{"formula": "monoclinic Bi2Mo3O12", "sg": "C2/c, monoclinic", "xc": "r²SCAN", "mean Bader charge on bismuth atoms [e]": 2.15, "mean Bader charge on molybdenum atoms [e]": 2.76, "mean Bader charge on oxygen atoms [e]": -1.05}
{"formula": "tetragonal Zr2IrGa2", "sg": "P4/mnc, tetragonal", "xc": "r²SCAN", "N(EF) [per eV per atom]": 0.16}
{"formula": "triclinic C6H5NO7PbS", "sg": "P-1, triclinic", "case": "n-type carriers", "xc": "r2SCAN + SOC", "remark": "The electrons are so heavy that they may hop rather than move in bands, which the calculation assumes", "S (300 K, doping 1e+18 cm⁻³) [μV/K]": -698, "S (300 K, doping 1e+19 cm⁻³) [μV/K]": -500, "S (300 K, doping 1e+20 cm⁻³) [μV/K]": -302, "S (300 K, doping 1e+21 cm⁻³) [μV/K]": -101}
{"formula": "ZrCuSiAs-type LaZnAsO", "sg": "P4/nmm, tetragonal", "xc": "HSE06 + SOC", "undoped Seebeck coefficient α at 600 K (scattering rate ∝ DOS) [μV/K]": -880, "undoped Seebeck coefficient α at 900 K (scattering rate ∝ DOS) [μV/K]": -619}
{"formula": "hexagonal BaMgGa4", "sg": "P6/mmm, hexagonal", "xc": "r²SCAN", "N(EF) [per eV per atom]": 0.52}
{"formula": "triclinic CsPuHBr6", "sg": "P1, triclinic", "xc": "r2SCAN+U", "energy above the convex hull [meV/atom]": 45, "density [g/cc]": 4.08}
{"formula": "monoclinic TiMoS3", "sg": "P21/m, monoclinic", "xc": "r2SCAN, with independent particles", "extinction coefficient k of the film at 365 nm": 1.61, "365 nm refractive index (RI) of the film": 3.09}
{"formula": "film of CdTe(100) on HgCdTe2(001) [zincblende (100)]", "xc": "r2SCAN+rVV10", "remark": "not checked against measurements", "valence-band offset (CdTe minus HgCdTe2) [eV]": -0.23, "conduction-band offset (CdTe minus HgCdTe2) [eV]": 0.65}
{"formula": "hexagonal Ti4MoC5", "sg": "P63/mmc, hexagonal", "xc": "r²SCAN", "enthalpy of formation [eV/atom]": -0.85}
{"formula": "hexagonal V2RhC", "sg": "P63/mmc, hexagonal", "xc": "r²SCAN", "elastic tensor component C11 [GPa]": 427, "elastic tensor component C12 [GPa]": 176, "elastic tensor component C13 [GPa]": 162, "elastic tensor component C33 [GPa]": 474, "elastic tensor component C44 [GPa]": 86.2}
{"formula": "Ba3NiSb2O9", "sg": "P-3m1", "xc": "HSE", "theoretical maximum gap around the Fermi energy [eV]": 1.996, "theoretical energy of the lowest unoccupied state relative to the highest occupied state [eV]": 1.996, "largest atomic spin magnetic moment [Bohr magnetons]": 1.759}
{"formula": "Sr2UPuO6", "sg": "P21/c", "xc": "r2SCAN+U", "energy above the convex hull [meV/atom]": 0.0, "density [g/cc]": 7.83}
{"formula": "Cs3Mo2Cl9", "sg": "P63/mmc", "xc": "r2SCAN+U+rVV10", "average electron effective mass [m0]": 4.60}
{"formula": "orthorhombic InVO4", "case": "(100) plane strained biaxially by +0.75%", "xc": "HSE", "theoretical minimum direct band gap [eV]": 4.716}
{"formula": "monoclinic Rb6AuH3Cl2", "sg": "C2/m, monoclinic", "xc": "r2SCAN+rVV10", "cell volume per atom [Å3/atom]": 31.6}
{"formula": "AlB2-type VB2", "case": "B–V exchange defect, charge: 0", "xc": "r²SCAN", "close anti-site pair energy [eV]": 7.66}